r2SCAN meta-GGA predicts that Au₃BiO₆ (C2/m) has a root-mean-square displacement of Bi along one axis at 0 K of 0.034 Å, a root-mean-square displacement of Au along one axis at 0 K of 0.030 Å and a root-mean-square displacement of O along one axis at 0 K of 0.059 Å.